Computed values

crystal  symmetry  system  method  remark  energy difference ΔE with respect to the R3 arrangement having 100% dissimilar-atom pairs [meV per atom]
KYIn$_{2}$Cl$_{6}$  R3, rhombohedral  R3-type order, 70% pairs of dissimilar atoms  PBEsol  doubtful: it relaxed to a cell whose proportions differ from the given one's by over 8%  2.650